Calculated properties

r²SCAN predicts that Cd(IO₃)₂ [P3, No. 143] has a computed least direct gap of 3.84 eV.
rev-vdW-DF2 gives AuCu3-type YIn₃ a lowest optical phonon at the zone centre (negative if imaginary) of 91.91 cm⁻¹.
PBE gives BaIrP [P2₁3, No. 198] a density of 8.61 g/cm³, an energy above competing phases of -158 meV/atom, a cohesive energy of 5.18 eV/atom and a states at Fermi level of 0.31 per eV per atom.
r2SCAN+rVV10 predicts that ZnSnP2 [P-4m2] has a computed least direct gap of 0.95 eV. Measurements on ZnSnP2 (I-42d) find a band gap of 1.66 eV.
HSE06 gives La₂TaSbO₈ [I4̄, No. 82] a net moment of 0.0 μB/atom.
SevenNet-l3i5 (machine-learned potential) predicts that TiWMoAl [F4̄3m, No. 216] has a volume of 16 Å³/atom.
PBEsol predicts that In₂AlPAs₂ [I4̄m2, No. 119] has a bulk modulus of 65 GPa.
r²SCAN gives hexagonal Y2O2S [P-3m1] a volume of 16 Å³/atom.
phonons alone in r2SCAN, at 300 K predicts that RbZn₂Sb₂ [I4/mmm, No. 139] has a mean free path of electrons at 300 K in r2SCAN of 8.0 nm.
PBEsol+DMFT at 600 K, paramagnetic predicts that cubic perovskite SrCoO₃ (double counting: following, kelvin: 600) has a paramagnet's gap by DMFT of 0.0 eV, a paramagnet's largest lasting local moment along one axis by DMFT of 2.1 μB and a largest instantaneous local moment along one axis by DMFT of 2.44 μB.
HSE06 gives Na₃ScO₂(N₃)₂ [R3̄m, No. 166] a computed band gap of 4.9 eV.
HSE06 gives SiAsH [P2₁3, No. 198] a computed band gap of 2.9 eV.
r2SCAN+rVV10 predicts that α-PbO [P4/nmm, No. 129] has a density of 9.34 g/cm³, an energy above competing phases of -197 meV/atom and a cohesive energy of 4.25 eV/atom. Experimentally, it has a density of 9350 kg/m³ (red, 298 K) and a cohesive energy of 3.4214 eV per atom (red, 0 K).
r²SCAN gives EuTaO2N [Pmma] a bulk modulus of 205 GPa.
PBE+D3(BJ) gives 3C-SiC [F4̄3m, No. 216] (-0.5% biaxial strain parallel to (001)) a mean electron mass of 0.29 m_e. As measured, unstrained SiC (zincblende, F-43m) has an electron mass of 0.31 m_e.
r²SCAN predicts that CsRb₂Au₅Zn₂ [Amm2, No. 38] has an energy of formation of -0.3 eV/atom.
PBE+D3(BJ) predicts that a sheet of HfTe2 [P-3m1] (2 layers) has a cleavage energy of 0.5 J/m2.
r2SCAN+rVV10 with independent particles and HSE06's gap predicts that Na2WO4 [C2/c] (gap: HSE06, wavelength: 278, thickness: 500) has a spread of the onset of absorption between polarisations of 0.03 eV, an absorption coefficient at 278 nm of 0.00 per μm, a limiting solar efficiency of a film 500 nm thick of 0.0 %, an electronic permittivity by independent particles of 3.61 and a Abbe number of 30.7.
r2SCAN+rVV10 gives Bi₂O₃ [C2/c, No. 15] a computed least direct gap of 2.81 eV. Measurements on Bi2O3 (β, tetragonal, P-421c) find a band gap of 2.58 eV.
r2SCAN+rVV10 predicts that Cs₂BiInBr₆ [I4/m, No. 87] has a net moment of 0.0 μB/atom.
r²SCAN predicts that Lu₅YCu₄ [P4mm, No. 99] has a volume of 21 Å³/atom.
PET-MAD-S 1.6 (machine-learned potential) predicts that VTiC [R3m, No. 160] has a volume of 12 Å³/atom.
LDA predicts that rutile SnO2 [P42/mnm] (-4.5% biaxial strain in the (001) plane) has an energy relative to the unstrained cell of 51.27 meV/atom and a mean in-plane stress, positive in tension of -16.38 GPa.
PBEsol predicts that Ti [P6/mmm, No. 191] (at a pressure of 6 GPa) has a change in volume of -4.537 %.